First-principles data

| formula | space group | system | theory | result | observed |
|---|---|---|---|---|---|
| CoPdAs | P4/nmm | - | r2SCAN | ΔE_hull 0.0 meV/atom; energy of cohesion 4.18 eV per atom; electronic density of states at the Fermi level N(EF) 0.19 per eV per atom; unrenormalised electronic heat capacity coefficient 1.32 mJ/(mol K²); crystal density 9.71 g/cc | - |
| Fe4Ni5Pt | C2/m | - | r2SCAN | ΔE_hull 20 meV/atom; energy of cohesion 4.91 eV per atom; electronic density of states at the Fermi level N(EF) 0.60 per eV per atom; unrenormalised electronic heat capacity coefficient 14.1 mJ/(mol K²); crystal density 10.17 g/cc; ΔEf with SOC -0.149 eV per atom | - |
| YAuIn2 | P4/mmm | - | r2SCAN | ΔE_hull 96 meV/atom; energy of cohesion 3.67 eV per atom; electronic density of states at the Fermi level N(EF) 0.43 per eV per atom; unrenormalised electronic heat capacity coefficient 4.08 mJ/(mol K²); crystal density 9.43 g/cc; ΔEf with SOC -0.587 eV per atom | - |
| BaCaSi2 | Amm2 | - | r2SCAN | ΔE_hull 44 meV/atom; energy of cohesion 3.89 eV per atom; electronic density of states at the Fermi level N(EF) 0.30 per eV per atom; unrenormalised electronic heat capacity coefficient 2.84 mJ/(mol K²); crystal density 3.42 g/cc | - |
| Au5Ge2 | C2/c | - | r2SCAN | ΔE_hull 82 meV/atom; energy of cohesion 3.47 eV per atom; electronic density of states at the Fermi level N(EF) 0.35 per eV per atom; unrenormalised electronic heat capacity coefficient 5.81 mJ/(mol K²); crystal density 14.1 g/cc; ΔEf with SOC 0.081 eV per atom | - |
| Mo2IrCo5 | Amm2 | +1.5% [010]/[100] shear strain | PBEsol+DMFT | γ 36.224 mJ/(mol K²) | - |
| Ba8SrIn4N | I4/m | - | r2SCAN | ΔE_hull 24 meV/atom; energy of cohesion 2.80 eV per atom; electronic density of states at the Fermi level N(EF) 0.66 per eV per atom; unrenormalised electronic heat capacity coefficient 22.0 mJ/(mol K²); crystal density 4.76 g/cc | - |
| Mn5FeCo4 | P4/mmm | - | r2SCAN | ΔE_hull 166 meV/atom; energy of cohesion 4.03 eV per atom; electronic density of states at the Fermi level N(EF) 0.65 per eV per atom; unrenormalised electronic heat capacity coefficient 15.4 mJ/(mol K²); crystal density 7.92 g/cc | - |
| BaNbNiAs2 | I-4m2 | - | PBEsol+DMFT | γ 12.145 mJ/(mol K²) | - |
| Hf3Pd4In2 | P-3m1 | - | r2SCAN | ΔE_hull 82 meV/atom; energy of cohesion 5.10 eV per atom; electronic density of states at the Fermi level N(EF) 0.41 per eV per atom; unrenormalised electronic heat capacity coefficient 8.73 mJ/(mol K²); crystal density 12.19 g/cc; ΔEf with SOC -0.623 eV per atom | - |
| Mg2PtAg | Fm-3m | - | PET-OMAD-S (machine-learned potential) | lowest q = 0 optical phonon frequency ν_opt (minus sign if imaginary) 87.24 cm⁻¹; αV/3 (300 K) 18.00 10⁻⁶/K; macroscopic Grüneisen parameter at 300 K 2.121; isobaric heat capacity at 300 K 96.56 J/(mol K); S(298.15 K) 145.52 J/(mol K) | - |
| FeSi | P21/c | - | PBEsol+DMFT | γ 9.550 mJ/(mol K²) | FeSi (cubic, P213): Sommerfeld coefficient 5.1 mJ/(mol K²) (linear term below 0.1 K, from defect-induced carriers) |
| MgZn2Al3 | Immm | - | r2SCAN | ΔE_hull 78 meV/atom; energy of cohesion 2.58 eV per atom; electronic density of states at the Fermi level N(EF) 0.30 per eV per atom; unrenormalised electronic heat capacity coefficient 4.20 mJ/(mol K²); crystal density 3.81 g/cc | - |
| Ag3CrCl7 | Cm | - | r2SCAN+U+rVV10 | ΔE_hull 79 meV/atom; electronic density of states at the Fermi level N(EF) 0.42 per eV per atom; unrenormalised electronic heat capacity coefficient 11.0 mJ/(mol K²); crystal density 3.94 g/cc | - |
| VFeNi6 | P4/mmm | - | r2SCAN | ΔE_hull 29 meV/atom; energy of cohesion 4.80 eV per atom; electronic density of states at the Fermi level N(EF) 0.37 per eV per atom; unrenormalised electronic heat capacity coefficient 7.04 mJ/(mol K²); crystal density 8.78 g/cc | - |
| TiTaSi2P2 | P4mm | - | r2SCAN | ΔE_hull 84 meV/atom; energy of cohesion 5.49 eV per atom; electronic density of states at the Fermi level N(EF) 0.24 per eV per atom; unrenormalised electronic heat capacity coefficient 3.48 mJ/(mol K²); crystal density 6.45 g/cc; ΔEf with SOC -0.694 eV per atom | - |
| NbCo2Ni | R-3m | (0001) surface, 6.2 Å film | PBEsol+DMFT | γ 26.048 mJ/(mol K²) | - |
| MoPtPdCu | F-43m | at the lattice parameters of CoPtPdCu | PBEsol+DMFT | γ 12.352 mJ/(mol K²) | - |
| TaHfWMo | F-43m | - | PBEsol+DMFT | γ 11.064 mJ/(mol K²) | - |
| Sr2PdAg3In4 | P-4m2 | - | r2SCAN | ΔE_hull 53 meV/atom; energy of cohesion 3.00 eV per atom; electronic density of states at the Fermi level N(EF) 0.51 per eV per atom; unrenormalised electronic heat capacity coefficient 12.0 mJ/(mol K²); crystal density 7.06 g/cc | - |
| Ba2Pd4AuIn3 | P-4m2 | - | r2SCAN | ΔE_hull 84 meV/atom; energy of cohesion 3.75 eV per atom; electronic density of states at the Fermi level N(EF) 0.47 per eV per atom; unrenormalised electronic heat capacity coefficient 11.1 mJ/(mol K²); crystal density 8.50 g/cc; ΔEf with SOC -0.634 eV per atom | - |
| FeTc2O8 | C2/m | - | r2SCAN+rVV10 | ΔE_hull 0.0 meV/atom; energy of cohesion 5.25 eV per atom; electronic density of states at the Fermi level N(EF) 0.22 per eV per atom; unrenormalised electronic heat capacity coefficient 5.7 mJ/(mol K²); crystal density 4.04 g/cc | - |
| Ni3PtAl8 | Pm-3m | - | PBEsol+DMFT | γ 11.16 mJ/(mol K²) | - |
| Y3GaSn2 | Pnma | - | r2SCAN | ΔE_hull 90 meV/atom; energy of cohesion 4.39 eV per atom; electronic density of states at the Fermi level N(EF) 0.56 per eV per atom; unrenormalised electronic heat capacity coefficient 7.98 mJ/(mol K²); crystal density 5.99 g/cc; ΔEf with SOC -0.773 eV per atom | - |
| Sr2Ir3PdGe4 | P-4m2 | - | r2SCAN | ΔE_hull 66 meV/atom; energy of cohesion 5.12 eV per atom; electronic density of states at the Fermi level N(EF) 0.62 per eV per atom; unrenormalised electronic heat capacity coefficient 14.7 mJ/(mol K²); crystal density 10.02 g/cc; ΔEf with SOC -0.648 eV per atom | - |
| Pt8Sn | I4/mmm | - | r2SCAN | ΔE_hull 5 meV/atom; energy of cohesion 5.58 eV per atom; electronic density of states at the Fermi level N(EF) 1.00 per eV per atom; unrenormalised electronic heat capacity coefficient 21.24 mJ/(mol K²); crystal density 19.75 g/cc; ΔEf with SOC -0.153 eV per atom | - |
| Li2ZnSiO4 | P21/c | - | r2SCAN | constant-volume heat capacity at 50 K 13.6 J/(mol K); constant-volume heat capacity at 100 K 44.0 J/(mol K); constant-volume heat capacity at 200 K 100.8 J/(mol K); constant-volume heat capacity at 298 K 136.0 J/(mol K); constant-volume heat capacity at 600 K 177.6 J/(mol K); constant-volume heat capacity at 1000 K 191.2 J/(mol K) | - |
| Hf5As4 | P63/mcm | - | r2SCAN, harmonic | upper bound over lower bound of the lowest forbidden phonon frequency range (DFT-r2SCAN, 1 if there is none) 1; DFT-r2SCAN zero point energy 25.8 meV/atom; vib. entropy (298 K, r2SCAN) 342.0 J/(mol K) | - |
| YB2C2 | P4/mbm | - | r2SCAN | constant-volume heat capacity at 50 K 7.0 J/(mol K); constant-volume heat capacity at 100 K 23.0 J/(mol K); constant-volume heat capacity at 200 K 50.5 J/(mol K); constant-volume heat capacity at 298 K 70.5 J/(mol K); constant-volume heat capacity at 600 K 102.5 J/(mol K); constant-volume heat capacity at 1000 K 115.5 J/(mol K) | - |
| La4YS4 | I4/m | - | r2SCAN+rVV10 | ΔE_hull 81 meV/atom; energy of cohesion 5.84 eV per atom; electronic density of states at the Fermi level N(EF) 0.69 per eV per atom; unrenormalised electronic heat capacity coefficient 14.58 mJ/(mol K²); crystal density 5.35 g/cc | - |
| YZrZn17 | R3m | - | r2SCAN | ΔE_hull 3 meV/atom; energy of cohesion 2.07 eV per atom; electronic density of states at the Fermi level N(EF) 0.18 per eV per atom; unrenormalised electronic heat capacity coefficient 8.2 mJ/(mol K²); crystal density 7.50 g/cc | - |
| Sn2SiS4 | P21/c | - | r2SCAN+rVV10 | phonon contribution to the entropy (T = 50 K) 38.5 J/(mol K); phonon contribution to the entropy (T = 100 K) 91.0 J/(mol K); phonon contribution to the entropy (T = 200 K) 173.6 J/(mol K); phonon contribution to the entropy (T = 298 K) 232.4 J/(mol K); phonon contribution to the entropy (T = 600 K) 347.2 J/(mol K); phonon contribution to the entropy (T = 1000 K) 434.7 J/(mol K) | - |